| crystal | space group | theory | result |
|---|---|---|---|
| Hf₄CrCN₄ | I4mm, tetragonal | DFT-PBEsol | unit cell volume 222.5 Å³; number of formula units Z 2 |
| ThNi₅ | P6/mmm, hexagonal | DFT-r2SCAN | unit cell volume (6 atoms) 82.08 Å³ |
| antiperovskite Ba3SnO | Pm-3m | DFT-r2SCAN | unit cell volume 163.1 Å³; number of formula units Z 1 |
| Ga5As4Sb | R3m | DFT-PBE | unit cell volume (hexagonal axes) 749.6 Å³; number of atoms in the cell 30 |
| SnGeC₁₀ | P3m1, trigonal | DFT-r2SCAN | unit cell volume 109.5 Å³; number of formula units Z 1; volume per atom 9.127 Å³ |
| rutile-type SiO₂ | - | BKS (force field) | unit cell volume 45.75 Å³; number of formula units Z 2 |
| InScAu₂Si₂ | P-6m2, hexagonal | DFT (LDA) | unit cell volume (6 atoms) 105.2 Å³; volume per atom 17.53 Å³ |
| ZnFe₂O₄ | R3m, rhombohedral | DFT-r2SCAN | unit cell volume (hexagonal axes, Z = 6) 445.2 Å³; volume per atom 10.60 Å³ |
| Hf₂TiN₃ | I4/mmm, tetragonal | DFT-PBEsol | unit cell volume 129.4 Å³; number of formula units Z 2; volume per atom 10.78 Å³ |
| orthorhombic GdFeO₃ | - | vdW-DF2 | unit cell volume 249.4 Å³; number of formula units Z 4; volume per atom 12.47 Å³ |
| Mn₁₆SiC₄ | C2/m, monoclinic | DFT-r2SCAN | unit cell volume (Z = 2) 476.3 Å³; volume per atom 11.34 Å³ |
| K₁₄Zn₃As₆O | R-3, rhombohedral | r2SCAN+rVV10 | unit cell volume (hexagonal axes, Z = 6) 4887 Å³ |